First-principles data

At the PBEsol + spin-orbit coupling level, TaW<sub>7</sub> (P4/mmm) shows a T<sub>c</sub> (μ* = 0.10) of 0.00 K and a T<sub>c</sub> (μ* = 0.16) of 0.00 K.

At the r²SCAN+U level, BeAl<sub>2</sub>TiO<sub>6</sub> (Pnma) shows a D<sub>calc</sub> of 3.91 g/cc and an energy above the convex hull of competing phases of -7 meV per atom.